{"formula": "CaBi2Ta2O9", "sg": "Cmc21", "case": "(511) surface", "xc": "r²SCAN+rVV10", "specific surface energy [J/m2]": 1.29}
{"formula": "Rb2TlNpF8", "sg": "I-4m2", "xc": "r²SCAN shifted to the HSE06 gap", "calculated offset of the absorption onset above the band gap [eV]": 0.03, "energy at which direct absorption first reaches 10 per micrometre [eV]": 3.10, "optical absorption coefficient for vertical transitions at a wavelength of 589 nm [per μm]": 0.00, "η_max of an ideal 0.5 μm thick solar cell (direct transitions only) [%]": 9.5}
{"formula": "Eu2GeOsO8", "sg": "C2, #5", "case": "at a temperature of 300 K", "xc": "DFT-r2SCAN", "a-axis κph within one 100 nm crystallite [W/m-K]": 3.2, "lattice contribution to the thermal conductivity along b within one grain of size 100 nm [W/m-K]": 2.2, "lattice thermal conductivity along the c axis within a single 100 nm grain [W/m-K]": 3.2}
{"formula": "PuY3Cs3S8", "sg": "R-3m, #166", "xc": "r²SCAN+rVV10", "me* [mₑ]": 10.00}
{"formula": "BaCo2P2O8", "sg": "R-3, #148", "case": "at a temperature of 300 K", "xc": "r²SCAN+U", "median group velocity of heat-carrying phonons along the direction of lowest thermal conductivity [km/s]": 1.8, "median lifetime of heat-carrying phonons along the direction of lowest thermal conductivity [ps]": 11}
{"formula": "Mg4ZrPd15", "sg": "P4/mmm", "xc": "DFT-r2SCAN", "ΔHf [eV/atom]": -0.55}
{"formula": "BaF", "sg": "Fddd, #70", "xc": "DFT-r2SCAN", "r.m.s. amplitude of vibration of barium parallel to the a axis at 298 K [Å]": 0.139, "b-axis RMS displacement of Ba at 298 K [Å]": 0.133, "r.m.s. amplitude of thermal vibration of Ba along the c-axis at T = 298 K [Å]": 0.130, "r.m.s. amplitude of vibration of fluorine parallel to the a axis at 298 K [Å]": 0.143, "b-axis RMS displacement of F at 298 K [Å]": 0.151, "r.m.s. amplitude of thermal vibration of F along the c-axis at T = 298 K [Å]": 0.141}
{"formula": "Rh2Ca2As", "sg": "C2/c, #15", "xc": "DFT-r2SCAN", "resistivity–mean free path product along the worst axis [×10⁻¹⁶ Ω m²]": 89.8}
{"formula": "Cs2PtC2", "sg": "P-3m1", "xc": "HSE06 + SOC", "intrinsic electrical conductivity divided by the relaxation time at 900 K [×10¹⁸ per Ω m s]": 0.0016}
{"formula": "ω-Zr", "sg": "P6/mmm, #191", "xc": "DFT-r2SCAN", "remark": "without LO-TO splitting", "top zone-centre optical mode [1/cm]": 157}
{"formula": "BiSn4Au3Sr2", "sg": "P-4m2, #115", "xc": "DFT-r2SCAN", "Sr 4d PDOS at EF (states/eV/Sr atom)": 0.27, "Au 5d PDOS at EF (states/eV/Au atom)": 0.093, "Sn 5s PDOS at EF (states/eV/Sn atom)": 0.052, "Sn 5p PDOS at EF (states/eV/Sn atom)": 0.45, "Bi 6s PDOS at EF (states/eV/Bi atom)": 0.11, "Bi 6p PDOS at EF (states/eV/Bi atom)": 0.24}
{"formula": "Zn4LaGe3", "sg": "P4/mmm, #123", "xc": "DFT-r2SCAN", "electric field gradient Vzz at La [×10²¹ V/m²]": 2.29, "asymmetry parameter η of the La EFG tensor": 0.00, "unsigned quadrupole coupling constant (QCC) of La [MHz]": 11.4, "highest-frequency La NQR line [MHz]": 2.44, "electric field gradient Vzz at Zn [×10²¹ V/m²]": -2.59, "asymmetry parameter η of the Zn EFG tensor": 0.01}